{"formula": "2D heterostructure PtSSe/MoSe2", "xc": "r²SCAN+rVV10", "adhesion energy [meV/Å^2]": 16.05, "interlayer spacing [Å]": 3.518, "interfacial dipole shift [eV]": 0.044}
{"formula": "2D heterostructure InSe/MoSeTe", "xc": "r²SCAN+rVV10", "adhesion energy [meV/Å^2]": 14.09, "interlayer spacing [Å]": 3.747, "interfacial dipole shift [eV]": 0.079}
{"formula": "2D heterostructure WSeTe/Mo0.25W0.75S2", "xc": "r²SCAN+rVV10", "adhesion energy [meV/Å^2]": 17.9, "interlayer spacing [Å]": 3.68, "interfacial dipole shift [eV]": -0.0940}